First-principles data

hexagonal tungsten carbide, -3% isotropic strain within the (11-20) plane | HSE | softest optical mode frequency at q = 0 (negative if unstable): 671.4 cm^-1